Computed values

crystal & space group & method & phonon energy at 50% accumulation of the 77 K electrical resistivity [meV] \\
\hline
ScRuGe & P-62m, hexagonal & r2SCAN & 12 \\
D019 Ti3In & P63/mmc & r2SCAN & 17 \\
Y$_3$ZrRh$_4$ & P4/mmm, tetragonal & r2SCAN & 10 \\
gamma-Nb$_4$N$_3$ & I4/mmm, tetragonal & r2SCAN & 16 \\
YRhGa & Pnma, orthorhombic & r2SCAN & 10 \\
Cu3Au-type TiIr$_3$ & - & PBEsol with spin–orbit coupling & 18 \\
MgTaRuRh & F-43m, cubic & PBEsol with spin–orbit coupling & 20 \\
Pt$_5$AlP & P4/mmm, tetragonal & PBEsol with spin–orbit coupling & 6.9 \\
ErP & Fm-3m & r2SCAN & 30 \\
PdAs2 & Pa-3 & r2SCAN & 15 \\
CeRh3 & Pm-3m & PBEsol with spin–orbit coupling & 15 \\
ZrAl$_4$C$_4$ & P-3m1, trigonal & r2SCAN & 20 \\